Computed values

crystal	space group	method	unit cell volume (10 atoms) [Å³]
Sr<sub>2</sub>Zn<sub>3</sub>Al<sub>4</sub>Si	P-4m2, No. 115	DFT-PBEsol	199.7